ScInN2 (R-3m) was studied in DFT (LDA), where its conventional cell volume (hexagonal axes) equals 139.6 Å³ and its number of formula units Z equals 3.
Within SevenNet-l3i5 (machine-learned potential), B1 AgBr is found to have a conventional cell volume (Z = 4) of 200.5 Å³.